Simulation summary

vdW-DF-cx predicts that dreyerite (bismuth vanadate) has a unit-cell volume of 343.9 Å³ and a number of atoms in the cell of 24.

DFT (r2SCAN) gives Ca3BSb in Pm-3m, No. 221 a unit cell volume (Z = 1) of 135.7 Å³.

PET-OMat-S (machine-learned potential) gives KRb2ScCl6 in R-3, No. 148 a volume of the conventional unit cell (hexagonal axes, Z = 3) of 979.4 Å³.

DFT (r2SCAN) predicts that Ca5Mg4Ga in P4/mmm, No. 123 has a volume of the unit cell (10 atoms) of 297.0 Å³.

DFT (r2SCAN) predicts that Zr5As2Te4 in R-3m, No. 166 has a unit cell volume (hexagonal axes, Z = 3) of 823.7 Å³ and a volume per atom of 24.96 Å³.

DFT-PBEsol gives strontium selenate in F-43m, No. 216 a unit cell volume (Z = 4) of 414.2 Å³.

rev-vdW-DF2 gives TlMoS2 in P63/mmc a unit-cell volume of 163.7 Å³ and a number of formula units Z of 2.

PET-MAD-S 1.6 (machine-learned potential) gives 2H-ScCuO2 in P63/mmc a unit cell volume of 101.6 Å³ and a number of formula units Z of 2.

r2SCAN+U predicts that SrCoO2F in Imm2, No. 44 has a unit-cell volume of 2030 Å³ and a number of atoms in the cell of 160.

GFN1-xTB (tight binding) gives PtS in F-43m a unit-cell volume of 173.1 Å³ and a number of atoms in the cell of 8.

hybrid DFT (HSE06) gives LiHF2 in Pmn21 a unit-cell volume (Z = 2) of 78.88 Å³.

DFT (r2SCAN) predicts that Co2Pt3 in R-3m, No. 166 has a unit cell volume (hexagonal axes) of 207.9 Å³ and a number of formula units Z of 3.

DFT (r2SCAN) predicts that BeAl35C26As in Cm, No. 8 has a unit-cell volume of 1465 Å³ and a number of atoms in the cell of 126.

DFT (LDA) predicts that Hg3ZnS2Se2 in Cm, No. 8 has a volume of the unit cell of 404.3 Å³ and a number of formula units Z of 2.

vdW-DF2 predicts that barium chromate in Pnma, No. 62 has a volume of the unit cell (Z = 4) of 398.2 Å³ and a volume per atom of 16.59 Å³.

DFT-PBE gives ordered Mg0.8Cd0.2O in Immm, No. 71 (remark: doubtful: the cell isn't fully relaxed) a volume of the conventional unit cell of 214.3 Å³, a number of atoms in the cell of 20 and a volume per atom of 10.72 Å³.

DFT (LDA) predicts that bismuth antimonide in R3m, No. 160 has a cell volume (hexagonal axes, 6 atoms) of 192.3 Å³.

r2SCAN+U gives RuVO5 in Cmc2_1, No. 36 a volume of the conventional unit cell of 418.6 Å³ and a number of atoms in the cell of 28.

DFT (r2SCAN) predicts that LiAlC in P6_3mc, No. 186 has a unit-cell volume of 58.86 Å³ and a number of formula units Z of 2.

DFT-PBEsol predicts that hexagonal close-packed zinc has a unit cell volume of 28.00 Å³ and a number of atoms in the cell of 2.

r2SCAN+D3(BJ)-ATM gives strontium thioaluminate in Cccm, No. 66 a unit cell volume of 651.2 Å³ and a number of atoms in the cell of 28.

r2SCAN+rVV10 gives CsGaTe2 in I-42d, No. 122 a unit cell volume of 618.4 Å³ and a number of atoms in the cell of 16.

DFT-PBEsol predicts that In4GaN5 in I-4, No. 82 has a unit cell volume of 291.5 Å³ and a number of formula units Z of 2.

PET-MAD-S 1.6 (machine-learned potential) predicts that Pb4Zn2Se5Te in P3m1, No. 156 has a volume of the conventional unit cell of 402.5 Å³, a number of formula units Z of 1 and a volume per atom of 33.54 Å³.